Calculated properties

copper magnesium gallium sulfide (CuMg2GaS4) (#121), (110) slab, outermost layer CuGaS2, subsurface Mg2S2, from the bulk band edges; r²SCAN; surface ionization potential (IP): 5.9 eV
α-CuV2O6 (P-1), (01-1) surface; r2SCAN+U+rVV10; surface ionization potential (IP): 8.3 eV
K2S2O8 (#2), (010) slab, outermost layer O, subsurface K, from the bulk band edges; r²SCAN; surface ionization potential (IP): 7.4 eV
VIrGe (F-43m), (100) surface, ending in half a plane of Ir over VGe, from the bulk band edges; HSE06; surface ionization potential (IP): 4.9 eV
Cu2GaAlSe4 (I-42m), (103) surface, ending in half a plane of Cu over Se and Ga, from the bulk band edges; r²SCAN; surface ionization potential (IP): 4.9 eV
YbTaO4 (P2/c), (010) surface, ending in 2 O over Yb, from the bulk band edges; r²SCAN; surface ionization potential (IP): 7.8 eV
ordered In0.75Ga0.25N (#8), (001) slab, outermost layer a half-occupied layer of In, subsurface In and N, from the bulk band edges; r²SCAN; surface ionization potential (IP): 4.7 eV
La3AgSiS7 (P63), (10-10) surface, ending in half a plane of Ag over S, from the bulk band edges; r²SCAN; surface ionization potential (IP): 5.1 eV
yttrium copper oxide (Y2CuO4) (#64), (111) slab, outermost layer 2 O, subsurface 2 Y, from the bulk band edges; r²SCAN; surface ionization potential (IP): 5.0 eV
InCuTeS (#9), (010) slab, outermost layer InTe, subsurface S, from the bulk band edges; r2SCAN+rVV10; surface ionization potential (IP): 5.0 eV
titanium tantalum oxide (TiTa3O6) (#148), (21-34) slab, outermost layer TiTa3O6, subsurface TiTa3O6, from the bulk band edges; HSE06; surface ionization potential (IP): 4.0 eV
titanium vanadium oxide (TiVO3) (#148), (01-12) slab, outermost layer O, subsurface O and TiV, from the bulk band edges; HSE06; surface ionization potential (IP): 4.2 eV
Cu2ZnSiS3Te (Cm), (010) surface, 7.5 Å film; PBEsol; surface ionization potential (IP): 5.5 eV
Al3Ga2AsSb4 (#8), (010) slab, 8.6 Å slab; rMS-RPBEl; surface ionization potential (IP): 4.9 eV
sinhalite (AlMgBO4), (121) slab, outermost layer O (out of Mg2BO3), subsurface a half-occupied layer of O, 3 O, Mg2BO2 (out of Mg2BO3) and Al4B2O2, from the bulk band edges; HSE06; surface ionization potential (IP): 9.1 eV
calcium titanium oxide (CaTi3O7) (#62), (100) slab; r²SCAN; surface ionization potential (IP): 5.3 eV
Al3GaP3As (#156), (11-20) slab, 5.8 Å slab; PBEsol; surface ionization potential (IP): 5.7 eV
ScVO2(SeO3)2 (P21/c), (001) surface, ending in O2Se over O, from the bulk band edges; HSE06; surface ionization potential (IP): 7.8 eV
hafnium nitride (Hf3N4) (#62), (100) slab; r²SCAN; surface ionization potential (IP): 6.0 eV
TiCdTeO6 (#149), (11-20) slab, 10.3 Å slab; HSE06; surface ionization potential (IP): 8.6 eV
chromium fluoride (CrF5) (#57), (100) slab, outermost layer F, subsurface F and Cr, from the bulk band edges; HSE06; surface ionization potential (IP): 11.0 eV
lithium niobium oxide (Li7NbO6) (#146), (11-26) slab, outermost layer 2 O, subsurface Li4NbO, from the bulk band edges; HSE06; surface ionization potential (IP): 6.1 eV
calcium lanthanum titanium oxide (CaLa2TiO6) (#14), (111) slab, outermost layer O, subsurface O and 2 O, from the bulk band edges; HSE06; surface ionization potential (IP): 6.7 eV
strontium calcium silicide (SrCaSi) (#62), (100) slab, outermost layer Sr, subsurface Ca, from the bulk band edges; r²SCAN; surface ionization potential (IP): 2.2 eV